r2SCAN+rVV10 shifted to the HSE06 gap predicts that Cs2KSmCl6 (space group Fm-3m) has a threshold energy for direct absorption of 10 per micrometer of 6.83 eV, an optical absorption coefficient for vertical transitions at a wavelength of 589 nm of 0.00 per μm and an ideal PCE at 0.5 μm absorber thickness (direct transitions only) of 0.0 %.

r2SCAN+U+rVV10 shifted to the HSE06 gap predicts that triclinic ZnMn3O10 (space group P1, #1) has a threshold energy for direct absorption of 10 per micrometer of 4.11 eV and an optical absorption coefficient for vertical transitions at a wavelength of 589 nm of 0.00 per μm.

r2SCAN+rVV10 shifted to the HSE06 gap gives monoclinic Cu(O2)F3 (space group P2/m, #10) a threshold energy for direct absorption of 10 per micrometer of 0.90 eV and an ideal PCE at 0.5 μm absorber thickness (direct transitions only) of 18.2 %.

r2SCAN shifted to the HSE06 gap predicts that SrPbF6 (space group Fm-3m) has a threshold energy for direct absorption of 10 per micrometer of 6.64 eV, an optical absorption coefficient for vertical transitions at a wavelength of 589 nm of 0.00 per μm and an ideal PCE at 0.5 μm absorber thickness (direct transitions only) of 0.0 %.

r2SCAN shifted to the HSE06 gap predicts that Ca3Rh2Ge3O12 garnet has a threshold energy for direct absorption of 10 per micrometer of 4.02 eV, an optical absorption coefficient for vertical transitions at a wavelength of 589 nm of 0.00 per μm and an ideal PCE at 0.5 μm absorber thickness (direct transitions only) of 0.2 %.

r2SCAN shifted to the HSE06 gap predicts that cubic Cs2NaNpF6 (space group Fm-3m, #225) has a threshold energy for direct absorption of 10 per micrometer of 4.43 eV, an optical absorption coefficient for vertical transitions at a wavelength of 589 nm of 0.00 per μm and an ideal PCE at 0.5 μm absorber thickness (direct transitions only) of 0.5 %.

r2SCAN+rVV10 shifted to the HSE06 gap gives cubic Cs2KGdBr6 (space group Fm-3m, #225) a threshold energy for direct absorption of 10 per micrometer of 6.61 eV, an optical absorption coefficient for vertical transitions at a wavelength of 589 nm of 0.00 per μm and an ideal PCE at 0.5 μm absorber thickness (direct transitions only) of 0.0 %.

r2SCAN+U shifted to the HSE06 gap gives gadolinium iron garnet (Gd3Fe5O12) a threshold energy for direct absorption of 10 per micrometer of 4.15 eV, an optical absorption coefficient for vertical transitions at a wavelength of 589 nm of 0.00 per μm and an ideal PCE at 0.5 μm absorber thickness (direct transitions only) of 0.3 %.

r2SCAN+rVV10 shifted to the HSE06 gap predicts that Cs2AgPuCl6 (space group Fm-3m) has a threshold energy for direct absorption of 10 per micrometer of 4.86 eV and an optical absorption coefficient for vertical transitions at a wavelength of 589 nm of 0.00 per μm.

r2SCAN+rVV10 shifted to the HSE06 gap gives Cs2LaCuCl6 (space group Fm-3m) a threshold energy for direct absorption of 10 per micrometer of 4.57 eV, an optical absorption coefficient for vertical transitions at a wavelength of 589 nm of 0.00 per μm and an ideal PCE at 0.5 μm absorber thickness (direct transitions only) of 0.0 %.

r2SCAN shifted to the HSE06 gap gives cubic LiMgRhH6 (space group P-43m, #215) a threshold energy for direct absorption of 10 per micrometer of 5.26 eV, an optical absorption coefficient for vertical transitions at a wavelength of 589 nm of 0.00 per μm and an ideal PCE at 0.5 μm absorber thickness (direct transitions only) of 0.0 %.

r2SCAN shifted to the HSE06 gap gives ZnPaF6 (space group Fm-3m) a threshold energy for direct absorption of 10 per micrometer of 5.91 eV, an optical absorption coefficient for vertical transitions at a wavelength of 589 nm of 0.00 per μm and an ideal PCE at 0.5 μm absorber thickness (direct transitions only) of 0.0 %.

r2SCAN+rVV10 shifted to the HSE06 gap gives cubic Cs2ReBr6 (space group Fm-3m, #225) a threshold energy for direct absorption of 10 per micrometer of 3.13 eV, an optical absorption coefficient for vertical transitions at a wavelength of 589 nm of 0.00 per μm and an ideal PCE at 0.5 μm absorber thickness (direct transitions only) of 2.4 %.

r2SCAN shifted to the HSE06 gap predicts that orthorhombic CsRbAu2 (space group Amm2, #38) has a threshold energy for direct absorption of 10 per micrometer of 1.29 eV, an optical absorption coefficient for vertical transitions at a wavelength of 589 nm of 27 per μm and an ideal PCE at 0.5 μm absorber thickness (direct transitions only) of 4.6 %.

r2SCAN shifted to the HSE06 gap+SOC predicts that Bi12SiO20 (space group I23) has a threshold energy for direct absorption of 10 per micrometer of 3.88 eV, an optical absorption coefficient for vertical transitions at a wavelength of 589 nm of 0.00 per μm and an ideal PCE at 0.5 μm absorber thickness (direct transitions only) of 1.3 %.

r2SCAN shifted to the HSE06 gap gives cubic Ba3GeO5 (space group P-43m, #215) a threshold energy for direct absorption of 10 per micrometer of 6.05 eV, an optical absorption coefficient for vertical transitions at a wavelength of 589 nm of 0.00 per μm and an ideal PCE at 0.5 μm absorber thickness (direct transitions only) of 0.0 %.

r2SCAN shifted to the HSE06 gap predicts that cubic Na3AsS3 (space group P2_13, #198) has a threshold energy for direct absorption of 10 per micrometer of 3.53 eV, an optical absorption coefficient for vertical transitions at a wavelength of 589 nm of 0.00 per μm and an ideal PCE at 0.5 μm absorber thickness (direct transitions only) of 1.1 %.

r2SCAN+rVV10 shifted to the HSE06 gap predicts that C26H28O4 (space group P-1) has a threshold energy for direct absorption of 10 per micrometer of 3.59 eV, an optical absorption coefficient for vertical transitions at a wavelength of 589 nm of 0.00 per μm and an ideal PCE at 0.5 μm absorber thickness (direct transitions only) of 1.4 %.

r2SCAN shifted to the HSE06 gap gives cubic Na3SbS4 a threshold energy for direct absorption of 10 per micrometer of 3.76 eV, an optical absorption coefficient for vertical transitions at a wavelength of 589 nm of 0.00 per μm and an ideal PCE at 0.5 μm absorber thickness (direct transitions only) of 1.1 %.

r2SCAN shifted to the HSE06 gap+SOC gives cubic perovskite RbPaO3 a threshold energy for direct absorption of 10 per micrometer of 5.55 eV, an optical absorption coefficient for vertical transitions at a wavelength of 589 nm of 0.00 per μm and an ideal PCE at 0.5 μm absorber thickness (direct transitions only) of 0.0 %.

r2SCAN+rVV10 shifted to the HSE06 gap predicts that cubic Mg3MnSe4 (space group P-43m, #215) has a threshold energy for direct absorption of 10 per micrometer of 3.99 eV, an optical absorption coefficient for vertical transitions at a wavelength of 589 nm of 0.00 per μm and an ideal PCE at 0.5 μm absorber thickness (direct transitions only) of 1.8 %.

r2SCAN shifted to the HSE06 gap predicts that Sm3Ga5O12 garnet has a threshold energy for direct absorption of 10 per micrometer of 6.31 eV, an optical absorption coefficient for vertical transitions at a wavelength of 589 nm of 0.00 per μm and an ideal PCE at 0.5 μm absorber thickness (direct transitions only) of 0.0 %.

r2SCAN+U shifted to the HSE06 gap predicts that Na3Li3Cr2F12 (space group Ia-3d) has a threshold energy for direct absorption of 10 per micrometer of 8.66 eV, an optical absorption coefficient for vertical transitions at a wavelength of 589 nm of 0.00 per μm and an ideal PCE at 0.5 μm absorber thickness (direct transitions only) of 0.0 %.

r2SCAN shifted to the HSE06 gap predicts that cubic NaYRuH6 (space group F-43m, #216) has a threshold energy for direct absorption of 10 per micrometer of 5.40 eV, an optical absorption coefficient for vertical transitions at a wavelength of 589 nm of 0.00 per μm and an ideal PCE at 0.5 μm absorber thickness (direct transitions only) of 0.0 %.